Computed values

compound, symmetry, functional, exfoliation energy [meV/Å²], exfoliation energy [meV/atom], layer ionisation energy [eV]
BiO(IO3) (bismuthyl iodate), Pca2_1, r2SCAN+rVV10, 49.7, 66, 6.06